| crystal | symmetry | method | result |
|---|---|---|---|
| PbLiKN2 | P-4m2 | GGA-PBE | volume of the conventional unit cell 96.27 Å³; number of formula units Z 1 |
| NbTaCs2O6 | P4/mmm | r²SCAN | unit cell volume 139.4 Å³; number of atoms in the cell 10 |
| Hf2TaC3 | Immm | PET-MAD-S 1.6 (machine-learned potential) | conventional cell volume 143.4 Å³; number of formula units Z 2 |
| MnCo3 | P63/mmc | MACE-MPA-0 (machine-learned potential) | volume of the unit cell (8 atoms) 89.10 Å³ |
| Ta2Zn4O9 | P-3c1 | HSE | unit-cell volume (Z = 2) 329.7 Å³ |
| NaCs3Se | Pm-3m | SOGGA | unit-cell volume 333.0 Å³; number of atoms in the cell 5 |
| WSc2O6 | P42/mnm | r²SCAN | unit-cell volume 211.0 Å³; number of formula units Z 2 |
| AlIn7As6Sb2 | Pm | PET-OMat-S (machine-learned potential) | unit-cell volume 487.7 Å³; number of formula units Z 1; volume per atom 30.48 Å³ |
| ZnCd2Se2S | Cmc21 | HSE | cell volume (24 atoms) 615.8 Å³; volume per atom 25.66 Å³ |
| Bi2Sn2Au | C222 | SevenNet-l3i5 (machine-learned potential) | cell volume 565.2 Å³; number of formula units Z 4 |
| ThCuKSeS2 | Cmcm | HSE | conventional cell volume (24 atoms) 645.8 Å³ |
| Ga2AlPdNi4 | P4/mmm | PET-OMat-S (machine-learned potential) | cell volume (Z = 1) 99.20 Å³ |
| Al2SbAs | I-42d | r2SCAN+D4 | volume of the unit cell (16 atoms) 411.5 Å³ |
| beta-brass (CuZn) | Pm-3m | GGA-PBEsol | volume of the conventional unit cell 24.72 Å³; number of formula units Z 1 |
| PtCoMoTa | P-1 | PET-OMat-S (machine-learned potential) | unit cell volume (4 atoms) 59.14 Å³ |
| ZnPb5S5Se | P2 | DFT-LDA | unit-cell volume (12 atoms) 294.2 Å³; volume per atom 24.52 Å³ |